formula; space group; theory; result
rhombohedral CdSnO₃; -; hybrid DFT (HSE06); "conventional cell volume (hexagonal axes) 392.2 Å³; number of atoms in the cell 30"
Ba₈Sn₃GeP₈; P1, #1; DFT-PBEsol; "unit cell volume (20 atoms) 599.6 Å³; volume per atom 29.98 Å³"
Sn₅Ge₃Pb₄; P3m1, #156; MACE-MPA-0 (machine-learned potential); "unit cell volume 411.2 Å³; number of formula units Z 1"
KOsF₆; R-3, #148; vdW-DF-C09; "cell volume V (hexagonal axes) 343.4 Å³; number of atoms in the cell 24"
HfMo2; Fd-3m; revPBE+D3; volume of the conventional unit cell (Z = 8) 417.6 Å³
Mg₂STe; P-4m2, #115; PET-OMat-S (machine-learned potential); "volume of the unit cell 113.1 Å³; number of formula units Z 1"
Na₈Si₇O₁₈; R-3m, #166; DFT (r2SCAN); "volume of the conventional unit cell (hexagonal axes) 1102 Å³; number of atoms in the cell 99"
B₇N₂P₂As₃; Cm, #8; GFN1-xTB (tight binding); "conventional cell volume (Z = 2) 298.0 Å³; volume per atom 10.64 Å³"